{"compound": "TbCoSi3", "space_group": "No. 107", "method": "r²SCAN + SOC", "remark": "The undoped crystal's own electrons and holes change the coefficient by 10 μV/K or more up to 10²¹ per cm³ at 300 K, up to 10²¹ at 600 K and up to 10²¹ at 900 K, and the second set's often at heavier doping and lower temperature too. Those values, of which some even have their sign reversed, hang on the overlap, and on giving electrons and holes the same relaxation time", "ni at 300 K [per cm³]": 3.6e+21, "ni at 600 K [per cm³]": 3.6e+21, "ni at 900 K [per cm³]": 3.7e+21}
{"compound": "ZrBeSi", "space_group": "No. 194", "method": "HSE06 + SOC", "ni at 300 K [per cm³]": 3.2e+20, "ni at 600 K [per cm³]": 4.1e+20, "ni at 900 K [per cm³]": 5.4e+20}